First-principles data

crystal, symmetry, functional, result
Ca5Zr3F22, No. 18, r2SCAN, unit cell volume (Z = 2) 730.2 Å³
K4BrCl3, No. 229, PBEsol, unit cell volume 432.1 Å³; number of formula units Z 2
BaMgB2O5, No. 5, r2SCAN, unit cell volume 236.2 Å³; number of atoms in the cell 18
Na3ScO3, No. 167, r2SCAN, "unit cell volume (hexagonal axes, Z = 6) 511.1 Å³; volume per atom 12.17 Å³"
Cu5AlSi, Cmcm, r2SCAN, unit cell volume (Z = 4) 348.0 Å³
zinc-blende SnC, -, r2SCAN+rVV10, unit cell volume (Z = 4) 127.7 Å³
β-U3O8, -, PBEsol, unit cell volume (44 atoms) 660.1 Å³
CuFeCl3Br, No. 1, PBEsol, unit cell volume 154.9 Å³; number of atoms in the cell 6
Pd3Zn, I4/mmm, r2SCAN, unit cell volume 116.3 Å³; number of formula units Z 2; volume per atom 14.54 Å³
Ti2AgAl, No. 156, PBE+rVV10L, unit cell volume (Z = 1) 67.41 Å³
SrZnSi2, Cmcm, r2SCAN, unit cell volume (Z = 4) 329.1 Å³
AgLiO, No. 67, PBEsol, unit cell volume (12 atoms) 172.4 Å³; volume per atom 14.36 Å³
Zn5Ga10Se12S8, No. 82, r2SCAN+rVV10, unit cell volume (70 atoms) 1560 Å³
Li2CrVO4, P4122, r2SCAN, unit cell volume (Z = 4) 277.1 Å³
IrAl, No. 62, r2SCAN, unit cell volume (Z = 4) 116.4 Å³
TiMo2Si2C5, No. 160, PBE, "unit cell volume (hexagonal axes, 30 atoms) 357.5 Å³"
K2SrSiO4, No. 121, HSE06, unit cell volume (Z = 2) 272.2 Å³
CsCl-type SbIn, -, r2SCAN, unit cell volume 53.70 Å³; number of formula units Z 1; volume per atom 26.85 Å³
A-type Lu2O3, -, PBEsol, unit cell volume (Z = 1) 62.87 Å³
LaMg6Zn4, No. 187, r2SCAN, unit cell volume 224.5 Å³; number of atoms in the cell 11; volume per atom 20.41 Å³
Mn4Fe2Pt2PdNi, No. 107, r2SCAN, unit cell volume (Z = 4) 556.6 Å³
WCo4Al5, No. 123, PBEsol, unit cell volume (10 atoms) 120.1 Å³; volume per atom 12.01 Å³
RaGeSi5N8, No. 31, HSE06, unit cell volume 371.4 Å³; number of atoms in the cell 30; volume per atom 12.38 Å³
Sn3SbTe2, No. 62, r2SCAN, unit cell volume (24 atoms) 744.5 Å³
ordered Si0.5Ge0.5, No. 225, r2SCAN, unit cell volume (8 atoms) 140.6 Å³
NiCoSe4, No. 10, r2SCAN, unit cell volume (6 atoms) 110.4 Å³
Al2Te5, No. 36, optB88-vdW, unit cell volume 957.1 Å³; number of atoms in the cell 28
Pd16AuSe31, No. 1, r2SCAN, unit cell volume 995.5 Å³; number of formula units Z 1
Pb2BiI, No. 166, HSE06, unit cell volume (hexagonal axes) 448.4 Å³; number of atoms in the cell 12; volume per atom 37.37 Å³
Ti2NiAs, No. 11, r2SCAN, unit cell volume 119.0 Å³; number of atoms in the cell 8
BaHfSnTe5, No. 7, r2SCAN, unit cell volume 2367 Å³; number of atoms in the cell 64
BaSrSc6Ti2Os6Sb2, No. 129, r2SCAN, unit cell volume 758.9 Å³; number of formula units Z 2; volume per atom 21.08 Å³